Simulation summary

* CaPt2Zn5 [No. 71]: r²SCAN formation energy -0.51 eV per atom
* Cs3Y2ScSe6 [C2/m]: r2SCAN+rVV10 formation energy -1.98 eV per atom
* NbV3C2 [No. 74]: r2SCAN+rVV10 formation energy -0.49 eV per atom
* NH4GaF4 [No. 140]: r2SCAN+rVV10 formation energy -1.77 eV per atom
* Y2RhPd [Fm-3m]: HSE06 (remark: doubtful: it includes the strain energy of another functional's geometry) formation energy -1.02 eV per atom
* FrV2SbO8 [P-3]: r²SCAN formation energy -2.25 eV per atom
* VCrW6 [No. 59], periodic 2/2 multilayer: r²SCAN formation energy 0.02 eV per atom
* ordered Cd0.5Hg0.25Zn0.25Se0.25S0.75 [No. 25]: HSE06 formation energy -0.68 eV per atom